Pb3SnO8 in Immm / DFT (r2SCAN) / magnetic moment per formula unit 0.00 μB
PbCO3 in Pmmn / r2SCAN+rVV10 / net magnetic moment per f.u. 0.00 μB
Ba32Y15AgO48F16 in Cm / DFT (r2SCAN) / magnetic moment 2.00 μB per formula unit
Li2MnCrS4 in Pc / DFT (PBE) / total spin moment 0.00 μB/formula unit
CaYCuBr6 in C2 / r2SCAN+rVV10 / total magnetic moment 0.00 μB per formula unit
LaPt2Al2 in I4/mmm / DFT (r2SCAN) / net magnetic moment per f.u. 0.00 μB
LuHfN2 in R-3m / DFT (r2SCAN) / total magnetic moment 0.00 μB/formula unit
MnRu3Ga2 in P-3m1 / DFT (LDA) (remark: another spin order may be lower) / total spin moment 2.39 μB per formula unit
CaZn2 in P63/mmc / DFT (PBEsol) / magnetic moment per formula unit 0.00 μB
MnAl in Pm-3m / HISS (remark: another spin order may be lower) / total magnetic moment per formula unit 3.77 μB
Li5S2Cl in Imm2 / DFT (r2SCAN) / total magnetic moment 0.00 μB per formula unit
WGe63 in P-43m / DFT (r2SCAN) / net moment 0.00 μB/formula unit